According to DFT (r2SCAN), Pb6O(BO3)3F [Pbcm, No. 57] has an effective mass of holes in the c direction of 1.3 m_0, a hole effective mass along [100] of 4.9 m_0 and a hole effective mass along the b axis of 41 m_0.
At the r2SCAN+U level, FeTiO3 [Cc] shows a hole mass 19° off the bc-plane normal of 14 m_0, a hole effective mass along the b axis of 32 m_0 and a m_h* (19° from c) of 37 m_0.
According to r2SCAN+rVV10, KNpCl5 [C2/c, No. 15] has a hole effective mass along [100] of 5.3 m_0 and a hole effective mass along the b axis of 12 m_0.
At the r2SCAN+rVV10 level, ordered Rb0.5K0.25Na0.25Br [P2/m, No. 10] shows a hole effective mass at 7° from [101] of 3.2 m_0, a hole effective mass at 6° from [10−1] of 3.2 m_0 and a hole effective mass along the b axis of 3.2 m_0.